First-principles data

NaInTe2 (I4/mcm) by DFT (r2SCAN) => cell volume V (Z = 4) 508.2 Å³
Mo3Ru2 (R-3m) by DFT (r2SCAN) => volume of the conventional unit cell (hexagonal axes) 224.9 Å³, number of formula units Z 3, volume per atom 14.99 Å³
ordered Cd0.5Zn0.5S (R3m) by Stillinger-Weber (force field) => unit-cell volume (hexagonal axes) 265.9 Å³, number of atoms in the cell 12, volume per atom 22.16 Å³
molybdenum zirconium carbide (MoZrC2) (P3m1) by PET-OMAD-S (machine-learned potential) => unit cell volume (8 atoms) 105.6 Å³
Ga3PAsSb (P3m1) by PET-MAD-S 1.6 (machine-learned potential) => unit cell volume 143.3 Å³, number of formula units Z 1
Ge3Sn2SiN8 (Pm) by DFT (PBEsol) => unit-cell volume 186.7 Å³, number of formula units Z 1, volume per atom 13.34 Å³
In3GaP2Sb2 (Amm2) by DFT (r2SCAN) => cell volume 459.9 Å³, number of formula units Z 2
indium metal (In) (P6/mmm) by PET-MAD-S 1.6 (machine-learned potential) => cell volume 26.33 Å³, number of atoms in the cell 1, volume per atom 26.33 Å³
Ni-Au-In compound Ni2AuIn (P4/mmm) by MACE-MPA-0 (machine-learned potential) => volume of the unit cell 59.59 Å³, number of formula units Z 1
C16H14F2O3S (P1) by r2SCAN+rVV10 => unit cell volume (Z = 2) 679.7 Å³, volume per atom 9.440 Å³
SnGeSi6 (P-42m) by DFT (r2SCAN) => unit-cell volume 176.2 Å³, number of formula units Z 1, volume per atom 22.02 Å³
La6GeS3Cl2 (C2/m) by r2SCAN+rVV10 => volume of the conventional unit cell (24 atoms) 629.8 Å³
W-Ag compound WAg5 (R32) by EAM (force field) => unit-cell volume (hexagonal axes, 18 atoms) 311.1 Å³, volume per atom 17.28 Å³
aluminum trihydride (AlH3) (R-3c) by revPBE+D3(BJ) => unit cell volume (hexagonal axes) 182.9 Å³, number of atoms in the cell 24, volume per atom 7.622 Å³
Mg-Nb-Rh compound MgNbRh2 (Fm-3m) by PET-OMat-S (machine-learned potential) => volume of the conventional unit cell (Z = 4) 250.9 Å³
yttrium molybdenum ruthenium boride (Y2MoRuB4) (Pmn21) by DFT (r2SCAN) => cell volume (16 atoms) 204.8 Å³, volume per atom 12.80 Å³